DFT results

Formula  Space group  Theory  Remark  Result
monoclinic Ti8CN3  C2/m  r²SCAN  -  total spin moment 2.33 μB/formula unit
orthorhombic BiCoF8  Cmmm  r2SCAN+U  -  net moment 0.00 μB/formula unit
triclinic NaLa8Ag7O16  P-1  r2SCANh  -  net magnetisation 0.00 μB per formula unit
orthorhombic Mn2Co3Zn  Cmmm  r²SCAN  -  magnetic moment 10.89 μB per formula unit
trigonal U2PN2  P-3m1  r²SCAN  -  M_tot per f.u. 3.00 μB
rhombohedral KLa3P2Te2  R-3m  r2SCAN+rVV10  -  magnetic moment per formula unit 0.00 μB
Rb2Hf3Te7  P63/m  r2SCAN+rVV10  -  net moment per formula unit 0.00 μB
MgRu5Sn4  R-3m  r²SCAN  -  magnetic moment per formula unit 0.00 μB
tetragonal Ni3Sb  I4/mmm  r²SCAN  -  total magnetic moment 0.00 μB/formula unit
trigonal KAu3S2  P-3m1  r²SCAN  -  net magnetic moment 0.00 μB/formula unit
rhombohedral NaSbN2  R-3m  r²SCAN  -  total magnetic moment 0.00 μB per formula unit
rhombohedral GdNaS2  R-3m  HSE06  other calculations of this phase find no net moment  magnetic moment per formula unit 7.0 μB
tetragonal LiPrP  P4/nmm  r2SCAN+rVV10  4f moments left out  M_tot per f.u. 0.00 μB
UNb2O8  Cmm2  r²SCAN  -  net moment per formula unit 0.00 μB
tetragonal Ag2HgSnTe4  I-4  HSEsol  -  net moment per formula unit 0.00 μB
orthorhombic Nb2MoCN2  Amm2  r²SCAN  -  magnetic moment per formula unit 0.00 μB